Calculated properties

We ran PET-OMat-S (machine-learned potential) on manganese pyrophosphate (#14) and found that its unit cell volume (Z = 2) is 260.9 Å³.
We ran PBE+D3(BJ) on cubic barium chloride and found that its unit cell volume is 386.7 Å³, its number of atoms in the cell is 12 and its volume per atom is 32.23 Å³.
When Ta3Mo5 (P4/mmm) is calculated with r²SCAN+D3(BJ)+SOC, the unit cell volume (Z = 1) is 129.3 Å³.
When marcasite-type ruthenium diantimonide is calculated with DFT (r2SCAN), the unit cell volume (6 atoms) is 129.0 Å³.
We ran vdW-DF-cx on L12 scandium trialuminide and found that its unit cell volume is 68.91 Å³, its number of formula units Z is 1 and its volume per atom is 17.23 Å³.
When Y2SnC (#166) is calculated with PET-OMat-S (machine-learned potential), the unit cell volume (hexagonal axes) is 270.9 Å³ and the number of formula units Z is 3.
When Ru4RhAg (#187) is calculated with DFT (PBEsol), the unit cell volume (6 atoms) is 83.49 Å³.
When TiAu2 (I4/mmm) is calculated with DFT (r2SCAN), the unit cell volume (6 atoms) is 101.2 Å³ and the volume per atom is 16.87 Å³.
When TaFe2Ru9Ga6 (P-31m) is calculated with DFT (r2SCAN), the unit cell volume is 244.6 Å³ and the number of formula units Z is 1.
We ran PET-OMAD-S+D3(BJ) (machine-learned potential) on InGa3O6 (#8) and found that its unit cell volume is 225.2 Å³ and its number of formula units Z is 2.
We ran DFT (r2SCAN) on Rb2CaH4 (#139) and found that its unit cell volume is 296.8 Å³ and its number of atoms in the cell is 14.
We ran PBE+D3(BJ) on ReW2MoTe8 (Pm) and found that its unit cell volume (Z = 1) is 295.2 Å³ and its volume per atom is 24.60 Å³.
We ran DFT (PBE) on Mg2C2O3S3 (#5) and found that its unit cell volume (20 atoms) is 371.0 Å³.
We ran EAM (force field) on NiAgCu6 (Pmm2) and found that its unit cell volume (8 atoms) is 101.3 Å³ and its volume per atom is 12.67 Å³.
We ran PET-OMat-S (machine-learned potential) on Au8Ag3Ga2 (#65) and found that its unit cell volume is 503.4 Å³, its number of atoms in the cell is 26 and its volume per atom is 19.36 Å³.
When PdHfO3 (#148) is calculated with PET-OMat-S (machine-learned potential), the unit cell volume (hexagonal axes) is 384.8 Å³ and the number of atoms in the cell is 30.
We ran DFT (PBEsol) on BaCu2Ge (#194) and found that its unit cell volume is 170.9 Å³ and its number of formula units Z is 2.
We ran optB88-vdW on rock salt lithium bromide (#225) and found that its unit cell volume is 164.9 Å³ and its number of formula units Z is 4.
When SnHg3S4 (#38) is calculated with SevenNet-0 (machine-learned potential), the unit cell volume (Z = 2) is 457.9 Å³ and the volume per atom is 28.62 Å³.
When GaAlAsSb (#25) is calculated with PET-MAD-S 1.6 (machine-learned potential), the unit cell volume is 103.7 Å³, the number of atoms in the cell is 4 and the volume per atom is 25.92 Å³.
We ran vdW-DF3-opt2 on cubic perovskite thallium manganese chloride and found that its unit cell volume (Z = 1) is 121.4 Å³.
We ran DFT (r2SCAN) on RbV2F6 (#74) and found that its unit cell volume (Z = 4) is 562.3 Å³ and its volume per atom is 15.62 Å³.
When Ru2RhAl3 (#123) is calculated with DFT (PBEsol), the unit cell volume (6 atoms) is 78.92 Å³.
We ran DFT (PBE) on Ge3Sb4O12 (R3) and found that its unit cell volume (hexagonal axes) is 1627 Å³, its number of formula units Z is 3 and its volume per atom is 28.54 Å³.